When Au2PtSc3 (P4/mmm, no. 123) is calculated with r²SCAN, the mean atomic volume is 18.8 Å³/atom.

When a (110)-oriented surface of HfCu2Se3 (C2/m, no. 12) (11.2 Å film) is calculated with HLE16, the surface electron affinity (EA) is 5.63 eV.